Computed values

With RPA@r2SCAN, we obtain for CdSnN2 (R-3m) a heat of formation of 0.2 eV atom⁻¹. With r2SCAN meta-GGA, we obtain for marcasite-type RuSb2 (Pnnm) a ∂Pa/∂T at constant strain at 300 K of 2.9 MPa/K, a b-axis thermal pressure coefficient at 300 K of 2.8 MPa/K and a thermal pressure coefficient along the c axis at 300 K of 2.4 MPa/K. With r2SCAN+U, we obtain for AlMoO3 (P21/m, #11) (300 K) a v_median of heat carriers along the axis of smallest κ of 2.3 km s⁻¹ and a median τ of heat-carrying phonons along the direction of lowest κ of 47 ps. With r2SCAN meta-GGA, we obtain for Rb2NiPd2S4 (Fmmm, #69) an n-type DOS effective mass of 1.7 mₑ, a 300 K effective density of conduction-band states NC of 5.5e+19 cm⁻³, an energy offset of the second conduction band from the first of 0.43 eV, a hole effective mass mp* of 18 mₑ, a valence band DOS mass of 16 mₑ and a VB effective density of states at 300 K of 1.6e+21 cm⁻³. With r2SCAN meta-GGA, we obtain for Cs2HfTa3O9F3 (P-43m, #215) an average volume per atom of 17 A^3/atom. Calculations on Li7Fe5O12 (C2) with r2SCAN+U shifted to the HSE06 gap yield a long-wavelength refractive index of 2.54, a high-frequency dielectric constant ε∞ of 6.43, an optical constant n at 589 nm of 2.91, an optical anisotropy Δn in the long-wavelength limit of 0.308, a birefringence Δn at 589 nm of 0.533 and a photon energy hν at the 1 per micron onset of direct absorption of 1.69 eV. With r2SCAN+rVV10 with HSE06 band edges, we obtain for the Fm-3m RbBr(100)/F-43m GaAs(100) heterointerface, coincidence cell 2 a valence band step from GaAs to RbBr of -2.88 eV and a conduction band step from GaAs to RbBr of 1.18 eV. With r2SCAN meta-GGA, we obtain for HfTiSe4 (P2/m) a non-SOC r2SCAN band gap of 0.08 eV. With DFT (PBEsol), we obtain for MgCd2HgS4 (I-42m, #121) (under biaxial strain of +1% in the (001) plane, other dimensions fixed) a lowest optical-branch frequency at the BZ center (negative for an imaginary mode) of 44.03 cm^-1. With vdW-DF-cx, we obtain for the point defect Mg(Co) in Heusler NbCo2Al (25% Mg substitution) a density of states within about 0.4 eV of the Fermi energy of 0.679 states/eV per atom, a spin polarisation in the vicinity of the Fermi level of -16.29 %, a net μ_spin per cell of 1.634 μB and a max. atomic spin moment ms of 0.930 μB. Calculations on ScCoIr2B2 (Cccm) with PET-OMat-S (machine-learned potential) yield an average volume per atom of 12 A^3/atom. With G0W0 with the Bethe-Salpeter equation (from r2SCAN), we obtain for Li2TaNbO6 (R3, #146) a calculated optical energy gap from BSE on top of G0W0 of 4.77 eV, a lowest zero-momentum exciton energy EX (G0W0/BSE) of 4.81 eV and a calculated excitonic binding energy entering the optical bandgap of 0.74 eV.